Simulation summary

CaIrO3 [Cmcm] by rVV10 -> conventional cell volume (Z = 4) 234.6 Å³, volume per atom 11.73 Å³
EuCo3Ga2 [P6/mmm, hexagonal] by PBE+U -> unit cell volume 281.7 Å³, number of formula units Z 3
LuCoC2 [Amm2, orthorhombic] by SCAN+rVV10 -> conventional cell volume 88.76 Å³, number of formula units Z 2
LaYNiS5 [C2/m, monoclinic] by r2SCAN+rVV10 -> conventional cell volume 3288 Å³, number of formula units Z 20, volume per atom 20.55 Å³
LiV2B6 [P6/mmm, hexagonal] by DFT (r2SCAN) -> unit cell volume 73.98 Å³, number of formula units Z 1, volume per atom 8.220 Å³
ordered Hf0.5Zr0.5NiGe2 [P4mm, tetragonal] by DFT (PBEsol) -> volume of the conventional unit cell (8 atoms) 125.0 Å³, volume per atom 15.63 Å³
AlTaO4 [P2/c] by DFT (r2SCAN) -> unit cell volume 120.4 Å³, number of atoms in the cell 12
MgScS2I [I-4m2, tetragonal] by DFT (PBEsol) -> unit cell volume 262.4 Å³, number of atoms in the cell 10
Sc3Al5O12 [Ia-3d] by DFT (r2SCAN) -> unit cell volume (160 atoms) 1589 Å³, volume per atom 9.930 Å³
LaAgAl [Pnma, orthorhombic] by DFT (r2SCAN) -> cell volume V (Z = 4) 285.8 Å³, volume per atom 23.82 Å³
Sr4NiO5 [P-3m1, trigonal] by r2SCAN+U -> cell volume (10 atoms) 175.2 Å³
Zr9Ni8 [Immm, orthorhombic] by DFT (r2SCAN) -> unit-cell volume (Z = 2) 579.7 Å³, volume per atom 17.05 Å³
Pb2CGe [P-4m2, tetragonal] by revPBE -> conventional cell volume (4 atoms) 106.5 Å³, volume per atom 26.61 Å³
ordered Rb0.75Li0.25SbO3 [R3, rhombohedral] by DFT (r2SCAN) -> unit-cell volume (hexagonal axes) 994.2 Å³, number of atoms in the cell 60, volume per atom 16.57 Å³
OsRuAs4 [P2/m, monoclinic] by DFT (LDA) -> cell volume 98.30 Å³, number of atoms in the cell 6
Li3As [Fm-3m] by rev-vdW-DF2 -> cell volume V (16 atoms) 230.6 Å³